Computed values

At the r²SCAN + spin-orbit coupling level, rhombohedral BiSb3Te6 (space group R3m) (remark: The undoped crystal's own electrons and holes change the coefficient by 10 μV/K or more up to 10¹⁹ per cm³ at 300 K, up to 10¹⁹ at 600 K and up to 10²⁰ at 900 K, and the second set's often at heavier doping and lower temperature too. Those values hang on the gap, and on giving electrons and holes the same relaxation time. r2SCAN usually makes a gap too narrow. HSE06 gives these bands a gap of 0.13 eV) shows a thermoelectric power of the undoped crystal at room temperature of 157 μV K⁻¹, a thermoelectric power of the undoped crystal at 600 K of 84 μV K⁻¹ and a thermoelectric power of the undoped crystal at 900 K of 45 μV K⁻¹.